Y2O3, O migration by the vacancy mechanism, bixbyite, charge +2; RPA+ on r²SCAN's orbitals (remark: not checked against measurements); activation barrier for one jump of 3.12 Å (third-shortest jump length) 0.54 eV
wurtzite GaN, diffusion of interstitial K, q=+1; HSE; migration barrier within the (0 0 1) plane 0.52 eV
3C-SiC, diffusion of interstitial Cl, q=+1; HSE; ΔE$_m$ for 3D migration 1.76 eV